r²SCAN run on Ga2RhTa [P4/mmm] finished: gallium 4p occupation number per atom = 2.1, centre of gravity of the occupied Ga 4p states with respect to the Fermi energy = -4.33 eV
r²SCAN run on RhIrO4 [Cmmm] finished: rhodium 4d occupation number per atom = 7.1, centre of gravity of the occupied Rh 4d states with respect to the Fermi energy = -3.38 eV, iridium 5d occupation number per atom = 6.6, centre of gravity of the occupied Ir 5d states with respect to the Fermi energy = -4.12 eV, oxygen 2p occupation number per atom = 4.8, centre of gravity of the occupied O 2p states with respect to the Fermi energy = -5.13 eV
r²SCAN run on Tl3AlCr2Se6 [C2/m] finished: thallium 6s occupation number per atom = 1.8, centre of gravity of the occupied Tl 6s states with respect to the Fermi energy = -5.67 eV, thallium 6p occupation number per atom = 1.0, aluminum 3p occupation number per atom = 1.8, chromium 3d occupation number per atom = 4.7, centre of gravity of the occupied Cr 3d states with respect to the Fermi energy = -2.68 eV
r²SCAN+U run on BiMnFeCmO6 [P2_1] finished: iron 3d occupation number per atom = 6.1, centroid of the occupied Fe 3d PDOS (E_VBM = 0) = -3.57 eV, Cm 6d electron count per atom (filled states) = 1.2, centroid of the occupied Cm 6d PDOS (VBM set to zero) = -4.36 eV, Cm 5f electron count per atom (filled states) = 7.1, centroid of the occupied Cm 5f PDOS (VBM set to zero) = -1.79 eV
r²SCAN run on Hf5CuPb3 [P63/mcm] finished: hafnium 5d occupation number per atom = 3.1, centre of gravity of the occupied Hf 5d states with respect to the Fermi energy = -1.85 eV, copper 3d occupation number per atom = 9.6, centre of gravity of the occupied Cu 3d states with respect to the Fermi energy = -3.56 eV, lead 6s occupation number per atom = 1.4, centre of gravity of the occupied Pb 6s states with respect to the Fermi energy = -9.49 eV
r²SCAN+rVV10 run on C9H7BrCuN3O2 [P-1] finished: copper 3d occupation number per atom = 9.8, centroid of the occupied Cu 3d PDOS (E_VBM = 0) = -1.12 eV, carbon 2p occupation number per atom = 2.5, centroid of the occupied C 2p PDOS (E_VBM = 0) = -6.53 eV, oxygen 2p occupation number per atom = 4.4, centroid of the occupied O 2p PDOS (E_VBM = 0) = -5.70 eV
r²SCAN+rVV10 run on AuCa2Sb [Fm-3m] finished: gold 5d occupation number per atom = 9.9, centroid of the occupied Au 5d PDOS (E_VBM = 0) = -4.51 eV, antimony 5s occupation number per atom = 1.8, centroid of the occupied Sb 5s PDOS (E_VBM = 0) = -9.55 eV, antimony 5p occupation number per atom = 4.7, centroid of the occupied Sb 5p PDOS (E_VBM = 0) = -2.54 eV
r²SCAN+rVV10 run on Tl3PbI5 [P212121] finished: thallium 6s occupation number per atom = 1.9, centroid of the occupied Tl 6s PDOS (E_VBM = 0) = -3.89 eV, thallium 6p occupation number per atom = 1.0, lead 6s occupation number per atom = 2.0, centroid of the occupied Pb 6s PDOS (E_VBM = 0) = -7.04 eV, lead 6p occupation number per atom = 1.5
r²SCAN run on BiI5K2O15 [Aem2] finished: potassium 3p occupation number per atom = 6.0, centroid of the occupied K 3p PDOS (E_VBM = 0) = -11.35 eV, bismuth 6s occupation number per atom = 1.9, centroid of the occupied Bi 6s PDOS (E_VBM = 0) = -7.67 eV, bismuth 6p occupation number per atom = 1.2, centroid of the occupied Bi 6p PDOS (E_VBM = 0) = -3.99 eV
r²SCAN run on AlMgNiPd [F-43m] finished: nickel 3d occupation number per atom = 9.0, centre of gravity of the occupied Ni 3d states with respect to the Fermi energy = -1.77 eV, palladium 4d occupation number per atom = 9.5, centre of gravity of the occupied Pd 4d states with respect to the Fermi energy = -3.97 eV, aluminum 3p occupation number per atom = 2.7, centre of gravity of the occupied Al 3p states with respect to the Fermi energy = -3.51 eV
r²SCAN run on CoMnSn4 [I422] finished: manganese 3d occupation number per atom = 5.8, centre of gravity of the occupied Mn 3d states with respect to the Fermi energy = -2.79 eV, cobalt 3d occupation number per atom = 7.9, centre of gravity of the occupied Co 3d states with respect to the Fermi energy = -2.20 eV, tin 5s occupation number per atom = 1.5, centre of gravity of the occupied Sn 5s states with respect to the Fermi energy = -7.29 eV
r²SCAN run on B2Ir2La [Fddd] finished: lanthanum 5d occupation number per atom = 2.0, centre of gravity of the occupied La 5d states with respect to the Fermi energy = -3.39 eV, lanthanum 4f occupation number per atom = 0.2, centre of gravity of the occupied La 4f states with respect to the Fermi energy = -2.62 eV, iridium 5d occupation number per atom = 7.8, centre of gravity of the occupied Ir 5d states with respect to the Fermi energy = -4.08 eV
r²SCAN run on CoCu2La8 [C2/m] finished: copper 3d occupation number per atom = 9.6, centre of gravity of the occupied Cu 3d states with respect to the Fermi energy = -3.32 eV
r²SCAN run on MoNi4Pt3 [I4/mmm] finished: molybdenum 4d occupation number per atom = 5.3, centre of gravity of the occupied Mo 4d states with respect to the Fermi energy = -3.48 eV, nickel 3d occupation number per atom = 8.8, centre of gravity of the occupied Ni 3d states with respect to the Fermi energy = -2.06 eV, platinum 5d occupation number per atom = 9.0, centre of gravity of the occupied Pt 5d states with respect to the Fermi energy = -3.93 eV
r²SCAN run on K7NbO24S6 [R-3] finished: oxygen 2p occupation number per atom = 4.9, centroid of the occupied O 2p PDOS (E_VBM = 0) = -2.59 eV
r²SCAN run on Ag3Ba2CaSn4 [P-4m2] finished: barium 5p occupation number per atom = 6.0, centre of gravity of the occupied Ba 5p states with respect to the Fermi energy = -13.59 eV, silver 4d occupation number per atom = 9.8, centre of gravity of the occupied Ag 4d states with respect to the Fermi energy = -4.74 eV, tin 5s occupation number per atom = 1.7, centre of gravity of the occupied Sn 5s states with respect to the Fermi energy = -6.88 eV
r²SCAN+rVV10 run on thiourea (CH4N2S) [Pnma] finished: sulfur 3p occupation number per atom = 4.5, centroid of the occupied S 3p PDOS (E_VBM = 0) = -1.54 eV
r²SCAN run on AlS5Sr2Zr [Cmc2_1] finished: aluminum 3p occupation number per atom = 1.6, zirconium 4d occupation number per atom = 2.8, sulfur 3p occupation number per atom = 5.0, centre of gravity of the occupied S 3p states with respect to the Fermi energy = -4.61 eV
r²SCAN run on CSbTi3 [Cmcm] finished: titanium 3d occupation number per atom = 2.9, centre of gravity of the occupied Ti 3d states with respect to the Fermi energy = -2.07 eV, carbon 2p occupation number per atom = 3.4, centre of gravity of the occupied C 2p states with respect to the Fermi energy = -3.56 eV, antimony 5s occupation number per atom = 1.5, centre of gravity of the occupied Sb 5s states with respect to the Fermi energy = -10.53 eV
r²SCAN run on B2Pd2Rh3 [C2/m] finished: rhodium 4d occupation number per atom = 8.2, centre of gravity of the occupied Rh 4d states with respect to the Fermi energy = -2.92 eV, palladium 4d occupation number per atom = 9.2, centre of gravity of the occupied Pd 4d states with respect to the Fermi energy = -3.07 eV, boron 2p occupation number per atom = 2.3, centre of gravity of the occupied B 2p states with respect to the Fermi energy = -4.79 eV
r²SCAN+rVV10 run on C10H10Cl2N2Pd [C2/c] finished: carbon 2p occupation number per atom = 2.9, centroid of the occupied C 2p PDOS (E_VBM = 0) = -5.14 eV, chlorine 3p occupation number per atom = 5.6, centroid of the occupied Cl 3p PDOS (E_VBM = 0) = -1.69 eV
r²SCAN run on Ca2GaTaO6 [C2/m] finished: gallium 4s occupation number per atom = 0.5, centroid of the occupied Ga 4s PDOS (E_VBM = 0) = -6.01 eV, gallium 4p occupation number per atom = 0.7, centroid of the occupied Ga 4p PDOS (E_VBM = 0) = -3.83 eV, tantalum 5d occupation number per atom = 2.4, centroid of the occupied Ta 5d PDOS (E_VBM = 0) = -3.50 eV
r²SCAN+rVV10 run on TlSe-type In0.5Ga0.5Se finished: indium 5s occupation number per atom = 1.7, centre of gravity of the occupied In 5s states with respect to the Fermi energy = -3.56 eV, indium 5p occupation number per atom = 1.1, gallium 4s occupation number per atom = 1.0, centre of gravity of the occupied Ga 4s states with respect to the Fermi energy = -7.57 eV, gallium 4p occupation number per atom = 1.7
r²SCAN run on La3Mg2In3 [Immm] finished: lanthanum 5d occupation number per atom = 2.4, centre of gravity of the occupied La 5d states with respect to the Fermi energy = -1.70 eV, lanthanum 4f occupation number per atom = 0.1, centre of gravity of the occupied La 4f states with respect to the Fermi energy = -0.97 eV, indium 5s occupation number per atom = 1.3, centre of gravity of the occupied In 5s states with respect to the Fermi energy = -5.49 eV